When perovskite CaNiH3 (element: Ni) is calculated with r²SCAN, harmonic, the single-axis r.m.s. atomic displacement √⟨u²⟩ of Ni at T = 298 K (r2SCAN meta-GGA) is 0.078 Å.